First-principles data

zirconium nickel germanide (ZrNiGe) (space group Pnma) by PBEsol+DMFT -> electronic heat capacity coefficient γ 1.761 mJ/(mol K²)
nickel tin germanide (NiSnGe) (space group F-43m) by DFT (r2SCAN) -> energy above hull 90 meV/atom, cohesive energy 4.02 eV/atom, states at Fermi level 0.35 per eV per atom, unenhanced Sommerfeld coefficient 2.52 mJ/(mol K²), density 7.82 g/cm³, formation energy with spin-orbit coupling -0.083 eV/atom
calcium germanide (CaGe3) (space group I4/mmm) by DFT (r2SCAN) -> isochoric heat capacity (50 K) 39.6 J/(mol K), isochoric heat capacity (100 K) 74.4 J/(mol K), isochoric heat capacity (200 K) 92.0 J/(mol K), isochoric heat capacity (298 K) 96.0 J/(mol K), isochoric heat capacity (600 K) 98.8 J/(mol K), isochoric heat capacity (1000 K) 99.6 J/(mol K)
Hf4C3P (space group R-3m) by DFT (r2SCAN) -> energy above hull 21 meV/atom, cohesive energy 7.61 eV/atom, states at Fermi level 0.13 per eV per atom, unenhanced Sommerfeld coefficient 2.48 mJ/(mol K²), density 11.77 g/cm³, formation energy with spin-orbit coupling -1.152 eV/atom